DFT results

monoclinic CaMoN$_{3}$ (space group C2/m, no. 12)
functional: r²SCAN
modulus of elasticity in shear: 53 GPa
E: 137 GPa